Crystal & Symmetry & Functional & Result \\
\hline
Ca1 Na2 Nb4 O8 & P2/c & the Bethe-Salpeter equation (on r2SCAN's bands) & E$_{b}$^BSE (lowest singlet exciton) 0.189 eV \\
Hg1 O8 Sm1 W2 & P$\bar{1}$ & the Bethe-Salpeter equation (on r2SCAN's bands) & E$_{b}$^BSE (lowest singlet exciton) 0.808 eV; E(first bright exciton) − E(S$_{1}$) 238 meV; splitting between the lowest singlet and the first non-dark singlet 0.000 meV; total oscillator strength of the lowest bright exciton 0.17 per nm³; oscillator strength f of the lowest-energy bright exciton, maximized over light polarization 0.5 per nm³; singlet–triplet energy gap ΔE$_{ST}$ 363.4 meV \\
hexagonal Nd(OH)$_{3}$ & - & the Bethe-Salpeter equation (on r2SCAN's bands) & E$_{b}$^BSE (lowest singlet exciton) 0.667 eV; E(first bright exciton) − E(S$_{1}$) 0.000 meV; splitting between the lowest singlet and the first non-dark singlet 0.000 meV; total oscillator strength of the lowest bright exciton 1.24 per nm³; oscillator strength f of the lowest-energy bright exciton, maximized over light polarization 3.7 per nm³ \\
BPH6 & Pmn21 & the Bethe-Salpeter equation (on r2SCAN's bands) & E$_{b}$^BSE (lowest singlet exciton) 1.696 eV; E(first bright exciton) − E(S$_{1}$) 0.000 meV; splitting between the lowest singlet and the first non-dark singlet 0.000 meV; total oscillator strength of the lowest bright exciton 0.43 per nm³; oscillator strength f of the lowest-energy bright exciton, maximized over light polarization 1.3 per nm³; singlet–triplet energy gap ΔE$_{ST}$ 710.0 meV \\